Simulation summary

orthorhombic Pt<sub>3</sub>Ge<sub>2</sub> (101) with a rhombohedral HgIn (01-12) overlayer by r2SCAN+rVV10 → work of separation 1.72 J/m², shortest distance across 2.65 Å, contact potential -1.16 eV
Fr<sub>3</sub>Rb<sub>2</sub>IO<sub>6</sub> (space group C2/m) by DFT-r2SCAN → mean Bader charge (Fr) 0.84 e, mean Bader charge (Rb) 0.84 e, mean Bader charge (I) 3.51 e, mean Bader charge (O) -1.29 e
NpHBr<sub>5</sub> (space group C2/c) by r2SCAN+rVV10 → magnetisation 0.16 T
HfS<sub>2</sub>Cl<sub>2</sub> (space group C2/m) by r2SCAN+rVV10 → energy above hull 12 meV/atom, cohesive energy 4.72 eV/atom, density 4.54 g/cm³, formation energy with spin-orbit coupling -1.626 eV/atom
hexagonal FeNiGe by DFT-r2SCAN → mean Bader charge (Fe) 0.44 e, mean Bader charge (Ni) -0.31 e, mean Bader charge (Ge) -0.13 e
NaCaAlH6 (space group F-43m) by DFT-HSE06 → calculated smallest direct gap 3.208 eV, hole mass (harmonic mean over directions) 0.542 m_e
YTiSb (space group I4/mmm) by DFT-r2SCAN → electrons per atom (filled shells, Y 4d) 2.3, band centre from the Fermi level (filled shells, Y 4d) -1.97 eV, electrons per atom (filled shells, Ti 3d) 2.9, band centre from the Fermi level (filled shells, Ti 3d) -1.15 eV, electrons per atom (filled shells, Sb 5s) 1.5, band centre from the Fermi level (filled shells, Sb 5s) -10.01 eV
ordered Mg<sub>0.125</sub>Hg<sub>0.5</sub>Zn<sub>0.375</sub>S (space group P3m1) by GW (G0W0@r2SCAN) → calculated band gap 1.35 eV